First-principles data

CaLaN (P3m1) by r2SCAN+rVV10 → interband ε2 (0.5 eV) 32, interband ε2 (0.75 eV) 38, interband ε2 (1 eV) 26, interband ε2 (1.25 eV) 13, interband ε2 (1.5 eV) 8.8, interband ε2 (2 eV) 5.5
BaSnTeO6 (P-31c, #163) by DFT-r2SCAN → energy above hull 0.0 meV/atom, cohesive energy 4.69 eV/atom, density 5.56 g/cm³, formation energy with spin-orbit coupling -1.945 eV/atom
BaSiO3 (Pm-3m, #221), at the lattice parameters of SrSiO3 by DFT-r2SCAN (remark: without LO-TO splitting) → highest zone-center phonon 625 cm⁻¹
RhZnAl3 (P21/c, #14) by DFT-r2SCAN → mean Bader charge (Rh) -3.17 e, mean Bader charge (Zn) -0.78 e, mean Bader charge (Al) 1.32 e